Simulation summary

When CdIn2SiAs4 (space group I-42m) is calculated with r2SCAN+rVV10, the electron effective mass in the ab plane is 0.056 mₑ and the conduction-band effective mass along c is 0.057 mₑ.
When RbCoTiS3 (space group P21/m) is calculated with DFT (r2SCAN), the electron mass parallel to the b-axis is 0.56 mₑ, the electron mass 11° off the [101] direction is 1.8 mₑ and the electron mass 6° off the [10−1] direction is 9.4 mₑ.
When K2CaCu2Br6 (space group C2/m) is calculated with r2SCAN+rVV10, the electron mass parallel to the b-axis is 0.35 mₑ, the me* along a is 0.48 mₑ and the electron effective mass perpendicular to the ab plane is 0.56 mₑ.
We ran DFT (r2SCAN) on Cu4I2BrCl (space group I-42m) and found that its electron effective mass in the ab plane is 0.24 mₑ and its conduction-band effective mass along c is 0.22 mₑ.